r2SCAN with spin–orbit coupling run on MnRhSi (space group P-62m, #189) finished: anisotropy constant K = -0.72 MJ/m³, spin contribution to the magnetization = 1.12 T